Calculated properties

## Ta2CN (#156), ε_biax = -2% in the (0001) plane
r2SCAN results
lowest optical phonon frequency at Γ (imaginary shown as negative): 80.88 cm⁻¹

## RbBe2F5 (#5), shear strain of +4.5% between the [010] and [100] directions
PBEsol results
lowest optical phonon frequency at Γ (imaginary shown as negative): 47.07 cm⁻¹
mean electronic dielectric constant ε∞: 1.883
directionally averaged long-wavelength refractive index: 1.372
experiment: unstrained RbBe2F5 (phase not stated): refractive index 1.332 (mean index)